Crystal, Symmetry, Method, Result
hexagonal CaPdPb, "P-62m, no. 189", r2SCAN, volume of the unit cell 209.0 Å³; number of atoms in the cell 9; volume per atom 23.22 Å³
rhombohedral In3Al2P4Sb, "R3m, no. 160", PBEsol, volume of the unit cell (hexagonal axes) 751.7 Å³; number of formula units Z 3
monoclinic Na3YLu2S6, "C2/m, no. 12", PET-OMAD-S (machine-learned potential), volume of the unit cell 516.4 Å³; number of atoms in the cell 24; volume per atom 21.52 Å³
orthorhombic Sc3Te, "Cmcm, no. 63", PET-OMAD-S (machine-learned potential), volume of the unit cell (16 atoms) 365.1 Å³
tetragonal lithium aluminum selenide, "I-42d, no. 122", HSEsol, volume of the unit cell (16 atoms) 364.8 Å³
rhombohedral gallium, "R-3m, no. 166", HSE06, volume of the unit cell (hexagonal axes) 799.5 Å³; number of atoms in the cell 36
alpha-titanium nitride bromide, "Pmmn, no. 59", r2SCAN, volume of the unit cell (Z = 2) 114.1 Å³
orthorhombic CsCu2I3, "Cmcm, no. 63", r2SCAN+rVV10, volume of the unit cell (24 atoms) 813.4 Å³